Simulation summary

PET-OMat-S (machine-learned potential) run on S2Se2SnTi (No. 156), indium at the tin position, 1 in 4 (remark: doubtful: it includes the strain energy of another functional's geometry) finished: substitution energy = 0.52 eV
DFT (PBEsol) run on ordered Mg0.25Zn0.75O (No. 156), cadmium at the magnesium position, 1 in 4 finished: substitution energy = 3.62 eV
PET-MAD-S 1.6 (machine-learned potential) run on ordered In0.2Ga0.8Sb (No. 8), mercury at the gallium position (site 3 of 4), 1 in 12 finished: substitution energy = 0.78 eV
DFT (PBEsol) run on CaCu2Se4Sn (No. 82), cobalt at the copper position (site 1 of 2), 1 in 8 finished: substitution energy = 0.81 eV
PET-OMat-S (machine-learned potential) run on HfMo3WZr (No. 160), iron at the molybdenum position, 1 in 12 finished: substitution energy = 0.15 eV
PBE+D3(BJ) run on 1T-ZrTe2 (P-3m1), Bi substituting for Te, 1 in 18 finished: substitution energy = 1.37 eV
r2SCAN+D3(BJ) run on HfSSe (P-6m2), Te substituting for Se, 1 in 8 finished: substitution energy = 0.94 eV
DFT (PBEsol) run on AsIn2N (No. 156), sulfur at the nitrogen position, 1 in 9 finished: substitution energy = -1.98 eV
DFT (PBE) run on N3NbTiZr (No. 107), vanadium at the titanium position, 1 in 5 (remark: doubtful: it includes the strain energy of another functional's geometry) finished: substitution energy = 1.57 eV
DFT (PBEsol) run on TaNbCN (P3m1), P substituting for C (next to 6 Ta), 1 in 8 finished: substitution energy = 2.59 eV
MACE-MPA-0 (machine-learned potential) run on SnSi7 (P-43m), In substituting for Sn, 1 in 4 finished: substitution energy = 0.45 eV
DFT (PBEsol) run on PtPdSi (I-4m2), Ni substituting for Pt, under +3% of biaxial strain in the (001) plane, 1 in 8 finished: substitution energy = 0.88 eV